Compound	Theory	Band gap increase from HSE06 to G0W0 [eV]
luzonite-type InGa3As4	derived from G0W0@HSE06	0.22